[PBE+U] NiFe(PO₄)F (C2/c): unit cell volume (32 atoms) = 381.8 Å³
[PET-MAD-S 1.6 (machine-learned potential)] Ta₂NbAsP₂ (Amm2): unit cell volume = 196.3 Å³, number of atoms in the cell = 12
[vdW-DF2] TiGeSi (P4/mmm): cell volume V (Z = 2) = 101.3 Å³
[r²SCAN] RaRh2 (Fd-3m): volume of the unit cell (24 atoms) = 513.4 Å³